DFT results

triclinic Hg2S6SnZn3 in P1 | HSE06 | conventional cell volume (Z = 1) 284.8 Å³ | volume per atom 23.73 Å³